Simulation summary

crystal, space group, method, spin part of the magnetisation [T]
Co2NiCuN, P4/mmm, r²SCAN with spin–orbit coupling, 0.85
intermetallic V3Co5, Cmmm, r²SCAN with spin–orbit coupling, 0.58